First-principles data

crystal	symmetry	case	functional	remark	formation energy with Fermi level at valence band top (charge +1) [eV]	formation energy with Fermi level at valence band top (charge 0) [eV]
TiSrN2	P4/nmm, #129	oxygen on the nitrogen site (O_N), site 2c at 0.25 0.25 0.68, in the growth that favours it most	r2SCAN with HSE06 band edges	further charges may be stable	-1.55	0.40